Calculated properties

HSE06 hybrid DFT run on CsNdTe2 (space group R-3m) finished: Seebeck coefficient at zero doping and T = 900 K = -204 μV K⁻¹